We ran PBEsol on CeNaS₂ in R3̄m and found that its D_calc is 3.988 g/cm3, its mean NN distance is 2.840 Å, its unit-cell parameter a is 4.078 Å, its unit-cell parameter c is 19.71 Å and its S-site bond length averaged over the 6 nearest neighbours is 2.872 Å.